DFT results

Within DFT (r2SCAN), tetragonal intermetallic VPd₆Au (P4/mmm, #123) is found to have a rigidity modulus of 56.1 GPa, an E-modulus of 153 GPa, a Poisson ratio of 0.36, a crystallographic density Dx of 12.3 g/cm³, a bulk modulus of elasticity of 182 GPa and a Ranganathan–Ostoja-Starzewski anisotropy index of 1.9. monoclinic strontium cobalt oxide (Sr₂Co₂O₅) (Cm, #8) was studied in r2SCAN+U shifted to the HSE06 gap, where its photon energy hν at the 1 per micron onset of direct absorption equals 3.56 eV, its computed absorption edge offset above Eg equals 0.14 eV, its photon energy hν at the 10 per micron onset of direct absorption equals 3.75 eV, its coefficient of direct absorption for 589 nm light equals 0.00 per μm and its limiting efficiency of a 0.5-micrometre-thick solar cell based on the direct absorption spectrum equals 0.9 %. rhombohedral intermetallic SrPtCuZn (R3m, #160) was studied in hybrid DFT (HSE06), where its density of electronic states g(E) within roughly 0.2 eV on either side of the Fermi level equals 0.351 states/eV per atom and its average Fermi velocity equals 7.051 10⁵ m/s. Within r2SCAN with spin–orbit coupling, cubic intermetallic MnCoRuGa (F4̄3m, #216) is found to have a Co orbital moment for magnetization along [1 1̄ 1] of 0.036 μ_B and a Co orbital moment for magnetization along [110] of 0.039 μ_B. Within DFT (r2SCAN), β-Si₃N₄ is found to have an a-axis thermal pressure coefficient at 300 K of 0.77 MPa/K, a thermal pressure coefficient along the b axis at 300 K of 0.77 MPa/K and a thermal pressure slope ∂Pth/∂T along c at 300 K of 1.0 MPa/K. Within DFT (r2SCAN), orthorhombic intermetallic CaMgRh (Pnma, #62) is found to have a Fermi-level DOS projected onto Ca 3d orbitals (per eV per Ca atom) of 0.28 and a Fermi-level DOS projected onto Rh 4d orbitals (per eV per Rh atom) of 0.29. Within HSE06 with spin–orbit coupling, tetragonal calcium rhodium germanide (CaRh₂Ge₂) (I4/mmm, #139) is found to have an undoped Seebeck coefficient at 300 K of 0 uV/K, an undoped Seebeck coefficient at 600 K of 1 uV/K and an undoped Seebeck coefficient at 900 K of 1 uV/K. Ca2NiRh4B4 (Fmmm) was studied in DFT (r2SCAN), where its formation energy per atom equals -0.64 eV atom⁻¹. Within DFT-PBEsol, Sc6Al2N (Fm-3m) is found to have a formation energy per atom of -0.74 eV atom⁻¹. Within PET-OMAD-S+D3(BJ) (machine-learned potential), tetragonal strontium silver sulfide (SrAg₂S₂) (I4/mmm, #139) is found to have a formation energy per atom of -0.93 eV atom⁻¹. The (0001) surface of Ti3NbAl2C2 (P3m1) was studied in DFT (r2SCAN), where its specific surface energy equals 2.15 J/m^2. The (0001) surface of TbZnSn (P63/mmc) (ending in half a plane of Tb over Sn) was studied in DFT (r2SCAN), where its out-of-plane displacement of outer terbium atoms (positive away from the slab centre) equals -0.46 Å. Within r2SCAN+SOC, C-site H (HC) (site 1 of 3) in monoclinic Hf₃Zr₂C₃N₂ (Cm, #8) (1 in every 9 substituted) (remark: doubtful: it includes the strain energy of another functional's geometry) is found to have a ΔE_sub of 1.84 eV. S-site F (FS) in trigonal Mo₂Se₃S (P3m1, #156) was studied in DD-RSH-CAM, where its ε(1+/0) − Ev equals 0.32 eV and its Ec − ε(1+/0) equals 0.90 eV. Within hybrid DFT (HSE06), RaAu2F12 (P-4m2) is found to have a computed VBM–CBM gap of 4.03 eV. amorphous silicon oxynitride (SiO₁.₄₅₅N₀.₃₆₄) was studied in r2SCAN+rVV10 (remark: a learned potential made the glass), where its glass-limit thermal conductivity at 300 K from Cahill's formula equals 1.2 W/m·K, its Cahill-Pohl minimum thermal conductivity at high temperature equals 1.5 W/m·K, its speed of sound (longitudinal) equals 6.95 km/s and its transverse sound velocity equals 4.12 km/s.